Within DFT (r2SCAN), Co2ZnAl4 (C2/m) is found to have a net magnetic moment of 0.32 μB/formula unit.
NiMn (P4/mmm) was studied in revPBE, where its net magnetic moment equals 0.00 μB/formula unit.
Ba2CuReO6 (Imm2) was studied in DFT (r2SCAN), where its net magnetic moment equals 0.00 μB/formula unit.
Within r2SCAN+U, KCrMoF7 (Cm) is found to have a net magnetic moment of 0.00 μB/formula unit.